Computed values

| Crystal | Symmetry | Method | g(E_F) [per eV per atom] |
|---|---|---|---|
| Zn5PtSc6 | Cmmm | DFT (r2SCAN) | 0.63 |
| GaNbSc | P4/nmm | DFT (r2SCAN) | 0.35 |